Simulation summary

## Ti3S4F (No. 165)
r²SCAN+rVV10 results
ΔH_f: -1.94 eV atom⁻¹

## B8P6SbAs (No. 38)
DFT-PBEsol results
hole effective mass m_h* harmonically averaged over directions: 0.277 m0

## GeF4 (I-43m)
r²SCAN+rVV10 results
energy above the convex hull: 25 meV atom⁻¹
cohesion energy: 4.07 eV atom⁻¹
density: 3.37 g/cm³
experiment: density = 3.148 g/cm³ (solid)

## Ca3Ce2UAs6 (C2/m)
r²SCAN+rVV10 results
ΔH_f: -1.45 eV atom⁻¹

## NaCdBi (No. 186)
G0W0 from HSE06 with spin-orbit coupling results
E_inv (G0W0, negative for inverted bands): -0.38 eV
G₀W₀ margin of the topological class: 0.38 eV
lasting inversion energy from one-shot GW: 0.00 eV

## LuPtGe (No. 62)
DFT (r2SCAN) results
B_0: 141 GPa

## TlAgFeBr4 (No. 82)
r²SCAN+U+rVV10 results
effective mass of electrons: 42.00 m0

## Cr0.5Ni0.5Si (No. 198), random substitutional alloy
DFT (r2SCAN) results
heat of mixing: -10.9 meV atom⁻¹
alloy interaction parameter: -0.087 eV per shared site
net spin magnetic moment per atom: 0.13 μ_B/atom
density: 5.98 g/cm³
volume in excess of the Vegard's law prediction: -1.1 %

## La2RuN3 (No. 15)
Meep, on r²SCAN+rVV10 results
wire-grid polarisation extinction ratio for 248 nm light: 29.9 dB
wire-grid polarizer transmittance at 248 nm: 45 %

## Ru2CoCu(11-20) surface (No. 187), 7.8 Å film
DFT (r2SCAN) results
work function φ: 4.33 eV

## NaTl2MoF6 (No. 225)
r²SCAN+U results
hydrostatic pressure coefficient of the energy gap: 24.0 meV/GPa
calculated volumetric deformation potential of the energy gap: -1.20 eV
calculated rate of change of the minimum vertical gap with the natural logarithm of volume: -1.20 eV
relative change in magnetic moment per unit volumetric strain, (dM/M)/(dV/V): 0.01
bulk modulus under hydrostatic loading: 49.9 GPa

## Mg3HgTe4 (P-43m), interstitial Te, in the growth that favours it most
r²SCAN+rVV10 with HSE06 band edges results
formation energy in the -2 charge state with the Fermi level at the valence band maximum: 6.49 eV

## IrAu2Sn4 (C2/m)
DFT (r2SCAN) results
G-modulus: 33.3 GPa
elastic modulus: 89.4 GPa
transverse contraction ratio: 0.34
density: 11.1 g/cm³
bulk modulus under hydrostatic loading: 94.1 GPa
universal anisotropy: 2.3

## C8H19ClGaN (No. 2)
r²SCAN+rVV10 results
4p orbital population per Ga atom (occupied states): 1.0
mean energy of the filled gallium 4p states measured from the valence band edge: -2.78 eV
2p orbital population per C atom (occupied states): 3.1
mean energy of the filled carbon 2p states measured from the valence band edge: -4.40 eV
3p orbital population per Cl atom (occupied states): 5.5
mean energy of the filled chlorine 3p states measured from the valence band edge: -2.03 eV

## bismuth niobate (BiNbO4) (No. 15)
DFT (r2SCAN) results
bulk modulus under hydrostatic loading: 132 GPa

## Fm-3m Na2O(111) on I-42d CdSiAs2(110)
r²SCAN+rVV10 results
work of separation: 0.538 J/m2
minimum interfacial distance: 1.82 Å
potential step due to the interface dipole: -2.11 eV